Compound, Symmetry, Theory, Result
Zr4Ir3Pt, Pm, DFT-r2SCAN, average Bader volume per Zr atom 13.2 Å^3; average Bader volume per Ir atom 24.0 Å^3; average Bader volume per Pt atom 23.7 Å^3
YRhAs, "P21/m, monoclinic", DFT-r2SCAN, ρλ along the worst axis 61.0 ×10⁻¹⁶ Ω m²
Ca5Ir2, "C2/c, monoclinic", DFT-r2SCAN, average Ca Bader charge 1.19 e; average Ir Bader charge -2.98 e
Ca4PS2, "Cmcm, orthorhombic", r2SCAN+rVV10, formation energy relative to the convex hull 85 meV per atom; cohesive energy 4.47 eV/atom; D_calc 2.42 g/cm³